Within r2SCAN, Ho6WO12 (R-3) is found to have a volume of the unit cell (hexagonal axes, 57 atoms) of 755.2 Å³.